We ran r2SCAN on intermetallic Ca8RhPt2 (space group Cm) and found that its cell volume is 652.7 Å³ and its number of formula units Z is 2.

We ran PBE on SiGe (space group Cm) and found that its cell volume (20 atoms) is 441.7 Å³.

We ran LDA on MnCl2 (space group Fm-3m) (remark: not the ground state) and found that its cell volume is 234.3 Å³, its number of atoms in the cell is 12 and its volume per atom is 19.53 Å³.

We ran r2SCAN on BaRuSbO6 (space group P312) and found that its cell volume (9 atoms) is 139.3 Å³.